{"formula": "chalcopyrite ZnSnP2", "sg": "I-42d", "xc": "r2SCAN", "phosphorus electric field gradient (Vzz) [×10²¹ V/m²]": -6.65, "η of the EFG at P": 0.66}
{"formula": "monoclinic CH2ClF (chlorofluoromethane)", "sg": "No. 4", "xc": "r²SCAN+rVV10", "fluorine electric field gradient (Vzz) [×10²¹ V/m²]": 28.4, "η of the EFG at F": 0.12}
{"formula": "tetragonal LaMgSn2", "sg": "No. 123", "xc": "r2SCAN", "lanthanum electric field gradient (Vzz) [×10²¹ V/m²]": -3.03, "η of the EFG at La": 0.00, "absolute value of the nuclear quadrupole coupling constant of lanthanum [MHz]": 15.1, "frequency of the uppermost La NQR line [MHz]": 3.23, "magnesium electric field gradient (Vzz) [×10²¹ V/m²]": 0.54, "η of the EFG at Mg": 0.00}
{"formula": "tetragonal Ba2MgAu3As4", "sg": "No. 115", "xc": "r2SCAN", "barium electric field gradient (Vzz) [×10²¹ V/m²]": 2.16, "η of the EFG at Ba": 0.89, "absolute value of the nuclear quadrupole coupling constant of barium [MHz]": 12.3, "frequency of the uppermost Ba NQR line [MHz]": 6.93, "magnesium electric field gradient (Vzz) [×10²¹ V/m²]": -0.04}
{"formula": "orthorhombic Na2Ca2(CO3)3", "sg": "No. 38", "xc": "r2SCAN", "calcium electric field gradient (Vzz) [×10²¹ V/m²]": -0.79, "η of the EFG at Ca": 0.92, "absolute value of the nuclear quadrupole coupling constant of calcium [MHz]": 0.778, "frequency of the uppermost Ca NQR line [MHz]": 0.152}
{"formula": "orthorhombic Ca5AsN5", "sg": "No. 57", "xc": "r2SCAN", "arsenic electric field gradient (Vzz) [×10²¹ V/m²]": -3.30, "η of the EFG at As": 0.43, "absolute value of the nuclear quadrupole coupling constant of arsenic [MHz]": 24.8, "frequency of the uppermost As NQR line [MHz]": 12.8}
{"formula": "CaRh", "sg": "Cmcm", "xc": "r2SCAN", "calcium electric field gradient (Vzz) [×10²¹ V/m²]": 1.52, "η of the EFG at Ca": 0.89, "absolute value of the nuclear quadrupole coupling constant of calcium [MHz]": 1.50, "frequency of the uppermost Ca NQR line [MHz]": 0.294}
{"formula": "rhombohedral Rb4Ce3ThS8", "sg": "No. 166", "xc": "r²SCAN+rVV10", "thorium electric field gradient (Vzz) [×10²¹ V/m²]": 11.8, "η of the EFG at Th": 0.01, "absolute value of the nuclear quadrupole coupling constant of thorium [MHz]": 891, "frequency of the uppermost Th NQR line [MHz]": 267}
{"formula": "tetragonal CaCu4As3", "sg": "No. 123", "xc": "r2SCAN", "calcium electric field gradient (Vzz) [×10²¹ V/m²]": -0.14, "η of the EFG at Ca": 0.00, "absolute value of the nuclear quadrupole coupling constant of calcium [MHz]": 0.136, "frequency of the uppermost Ca NQR line [MHz]": 0.029, "copper electric field gradient (Vzz) [×10²¹ V/m²]": 0.95, "η of the EFG at Cu": 0.63}
{"formula": "Ba3YSn2O9", "sg": "P-3m1", "xc": "r2SCAN", "yttrium electric field gradient (Vzz) [×10²¹ V/m²]": -1.86, "η of the EFG at Y": 0.00, "tin electric field gradient (Vzz) [×10²¹ V/m²]": 1.43, "η of the EFG at Sn": 0.00}
{"formula": "tetragonal YRu2Sb2", "sg": "No. 139", "xc": "r2SCAN", "yttrium electric field gradient (Vzz) [×10²¹ V/m²]": -3.42, "η of the EFG at Y": 0.00, "ruthenium electric field gradient (Vzz) [×10²¹ V/m²]": -1.18, "η of the EFG at Ru": 0.00, "absolute value of the nuclear quadrupole coupling constant of ruthenium [MHz]": 13.1, "frequency of the uppermost Ru NQR line [MHz]": 3.92}
{"formula": "orthorhombic CuPtSbS2", "sg": "No. 36", "xc": "r2SCAN", "copper electric field gradient (Vzz) [×10²¹ V/m²]": 1.97, "η of the EFG at Cu": 0.74, "absolute value of the nuclear quadrupole coupling constant of copper [MHz]": 10.5, "frequency of the uppermost Cu NQR line [MHz]": 5.71, "antimony electric field gradient (Vzz) [×10²¹ V/m²]": 24.2, "η of the EFG at Sb": 0.11}
{"formula": "monoclinic LiEu2RuO6", "sg": "No. 14", "xc": "r2SCAN", "lithium electric field gradient (Vzz) [×10²¹ V/m²]": -0.10, "η of the EFG at Li": 0.43, "absolute value of the nuclear quadrupole coupling constant of lithium [MHz]": 0.097, "frequency of the uppermost Li NQR line [MHz]": 0.050, "ruthenium electric field gradient (Vzz) [×10²¹ V/m²]": -2.20, "η of the EFG at Ru": 0.86}
{"formula": "monoclinic Sc2W3Si4", "sg": "No. 14", "xc": "r2SCAN", "scandium electric field gradient (Vzz) [×10²¹ V/m²]": -0.92, "η of the EFG at Sc": 0.65, "absolute value of the nuclear quadrupole coupling constant of scandium [MHz]": 4.91, "frequency of the uppermost Sc NQR line [MHz]": 1.00}
{"formula": "V5MnFe6", "sg": "Cmmm", "xc": "r2SCAN", "manganese electric field gradient (Vzz) [×10²¹ V/m²]": 0.20, "η of the EFG at Mn": 0.66, "absolute value of the nuclear quadrupole coupling constant of manganese [MHz]": 1.60, "frequency of the uppermost Mn NQR line [MHz]": 0.446}
{"formula": "tetragonal CaRuSi", "sg": "No. 129", "xc": "r2SCAN", "calcium electric field gradient (Vzz) [×10²¹ V/m²]": -1.41, "η of the EFG at Ca": 0.00, "absolute value of the nuclear quadrupole coupling constant of calcium [MHz]": 1.39, "frequency of the uppermost Ca NQR line [MHz]": 0.299, "ruthenium electric field gradient (Vzz) [×10²¹ V/m²]": 9.90, "η of the EFG at Ru": 0.00}